Task: estimate the r2SCAN result for Ca2Si (space group Fm-3m).
Answer: unit cell volume 366.1 Å³ and number of formula units Z 4

Task: estimate the r2SCAN result for WSc3N4 (space group P2/c).
Answer: unit cell volume (16 atoms) 173.9 Å³

Task: estimate the PBEsol result for Ag2BaSiS2Te2 (space group C2).
Answer: unit cell volume (Z = 2) 416.2 Å³

Q: What does EAM (force field) give for CsCl-type CoTi?
A: The unit cell volume is 28.36 Å³ and the number of formula units Z is 1.

Q: What does PBEsol give for sodium hydride (space group Fm-3m)?
A: The unit cell volume (Z = 4) is 110.0 Å³ and the volume per atom is 13.75 Å³.

Q: What does PET-MAD-S 1.6 (machine-learned potential) give for Ga2In2As3Sb (space group Pmm2)?
A: The unit cell volume is 216.4 Å³ and the number of formula units Z is 1.

Q: What does r2SCAN give for LiKO (space group Cmce)?
A: The unit cell volume is 348.7 Å³ and the number of atoms in the cell is 24.

Q: What does PBE give for MoTi (space group R-3m)?
A: The unit cell volume (hexagonal axes) is 98.26 Å³ and the number of atoms in the cell is 6.

Q: What does r2SCAN give for FeZrP (space group Pnma)?
A: The unit cell volume is 168.7 Å³ and the number of formula units Z is 4.

Q: What does PET-OMat-S (machine-learned potential) give for ZnCuNiTi (space group P4mm)?
A: The unit cell volume (4 atoms) is 53.39 Å³.

Q: What does PBEsol give for ZrGe3O8 (space group C222)?
A: The unit cell volume is 275.1 Å³ and the number of atoms in the cell is 24.

Task: estimate the r2SCAN+D3(BJ) result for C6Cl6 (space group P21/c).
Answer: unit cell volume (Z = 2) 439.1 Å³ and volume per atom 18.30 Å³

Q: What does PET-OMAD-S (machine-learned potential) give for K3Sb2 (space group C2/c)?
A: The unit cell volume is 751.4 Å³, the number of formula units Z is 4 and the volume per atom is 37.57 Å³.

Q: What does GFN1-xTB (tight binding) give for ZrSe2 (space group P-3m1) (remark: doubtful: it relaxed to a cell whose proportions differ from the given one's by over 8%)?
A: The unit cell volume (Z = 1) is 73.38 Å³.

Task: estimate the HSE12+SOC result for Ga2PdRh2MnTi2 (space group P-4m2).
Answer: unit cell volume 109.3 Å³, number of atoms in the cell 8 and volume per atom 13.66 Å³

Q: What does SevenNet-l3i5 (machine-learned potential) give for La2Mo2C3 (space group C2/m)?
A: The unit cell volume is 242.9 Å³, the number of formula units Z is 2 and the volume per atom is 17.35 Å³.